Simulation summary

compound, space group, method, cell volume V (8 atoms) [Å³], volume per atom [Å³]
Au2AgIn, I-4m2, r²SCAN+rVV10, 144.0, 18.00